Calculated properties

Q: What does PBEsol give for tetragonal intermetallic Ag3Pt4Zn (space group I4/mmm)?
A: The softest optical mode frequency at q = 0 (negative if unstable) is 67.39 1/cm.

Q: What does SG4 give for tetragonal K2Cs2OAt2 (space group I4/mmm) (at the lattice parameters of Cs2Rb2OAt2)?
A: The softest optical mode frequency at q = 0 (negative if unstable) is 27.03 1/cm.